First-principles data

SevenNet-l3i5 (machine-learned potential) gives B$_7$N$_6$Sb (I$\bar{4}$m2) a unit cell volume of 204.8 Å³ and a number of formula units Z of 2.
GGA-PBE gives HfZrSi$_2$O$_8$ (I$\bar{4}$m2) a volume of the conventional unit cell of 265.6 Å³ and a number of formula units Z of 2.
HSE predicts that GdTiSbO$_6$ (Pna2$_1$) has a unit cell volume (Z = 4) of 427.7 Å³.
r²SCAN gives CaNiO$_3$ (Pnma) a unit-cell volume (20 atoms) of 201.4 Å³.
r²SCAN+rVV10 gives NaNpBr5 (C2/c) a conventional cell volume (Z = 4) of 939.7 Å³ and a volume per atom of 33.56 Å³.
r²SCAN predicts that CsTi$_{30}$Ga$_9$C$_{18}$O$_6$ (P$\bar{6}$2m) has a volume of the conventional unit cell of 840.3 Å³, a number of atoms in the cell of 64 and a volume per atom of 13.13 Å³.
PET-MAD-S 1.6+D3(BJ) (machine-learned potential) predicts that Hf$_2$ZrSnS$_8$ (C2/m) has a unit-cell volume of 543.7 Å³ and a number of atoms in the cell of 24.
r²SCAN gives Li$_2$SrPbAs$_2$ (P$\bar{3}$m1) a unit-cell volume (6 atoms) of 137.0 Å³.
r²SCAN predicts that VCrGe2 (P21/m) has a unit cell volume (Z = 2) of 124.3 Å³.
HSE gives CaTiIrGa (F$\bar{4}$3m) a conventional cell volume (16 atoms) of 264.0 Å³.
r²SCAN+rVV10 gives SrSbBr$_2$F$_5$ (P$\bar{1}$) a unit cell volume of 735.5 Å³ and a number of formula units Z of 4.
r²SCAN predicts that Sm$_3$NiSi$_2$ (Pnma) has a unit cell volume (Z = 4) of 556.6 Å³.
HSE predicts that LiScO$_2$ (lithium scandium oxide) (I4$_1$/amd) has a cell volume of 162.2 Å³, a number of atoms in the cell of 16 and a volume per atom of 10.14 Å³.
r²SCAN+rVV10 predicts that HfTaTe$_4$ (C2/m) has a unit-cell volume of 1040 Å³, a number of atoms in the cell of 36 and a volume per atom of 28.88 Å³.
DFT-LDA gives HfCo$_2$ (Fd$\bar{3}$m) (remark: doubtful) a conventional cell volume of 299.8 Å³ and a number of atoms in the cell of 24.
r²SCAN gives FeNi$_3$Cu (P2$_1$/m) a unit cell volume of 109.4 Å³ and a number of atoms in the cell of 10.